Computed values

r2SCAN meta-GGA run on CoMoRh2 [Cmcm, No. 63] finished: magnetization M = 0.00 μ_B/atom
DFT (PBEsol) run on Li2YZr2N4 [R-3m] finished: magnetization M = 0.00 μ_B/atom